DFT results

| Crystal | Symmetry | Theory | Result |
|---|---|---|---|
| B2 ScCd | Pm-3m | GGA-PBE | unit cell volume 44.17 Å³; number of atoms in the cell 2 |
| barium digermanide | #191 | MACE-MPA-0 (machine-learned potential) | cell volume 88.38 Å³; number of atoms in the cell 3 |